FeMnNiPd (#156)
functional: r²SCAN
remark: another spin order may be lower
magnetic moment: 7.61 μB per formula unit